DFT results

compound & symmetry & functional & result \\
\hline
PtMg$_{2}$O$_{4}$ & Cmmm & SevenNet-l3i5 (machine-learned potential) & unit cell volume 160.2 Å³; number of atoms in the cell 14; volume per atom 11.44 Å³ \\
NOF & P212121 & rev-vdW-DF2 & unit cell volume 178.7 Å³; number of formula units Z 4 \\
WTa$_{2}$ & P-3m1 & r²SCAN & unit cell volume 51.63 Å³; number of atoms in the cell 3 \\
Zr3Rh9Sn3Si2 & P-62m & r²SCAN & unit cell volume (Z = 1) 275.7 Å³; volume per atom 16.22 Å³ \\
Ca$_{2}$OI$_{2}$ & R-3m & r2SCAN+rVV10 & unit cell volume (hexagonal axes) 399.8 Å³; number of formula units Z 3 \\
C$_{18}$H$_{12}$BrNO$_{3}$ & P1 & r2SCAN+rVV10 & unit cell volume (Z = 2) 758.8 Å³ \\
Be$_{2}$SiAs$_{2}$I$_{2}$ & P-4m2 & HSE06+D3 & unit cell volume 159.7 Å³; number of formula units Z 1 \\
Al$_{2}$BiLuO$_{6}$ & P4/mmm & r²SCAN & unit cell volume 101.9 Å³; number of formula units Z 1; volume per atom 10.19 Å³ \\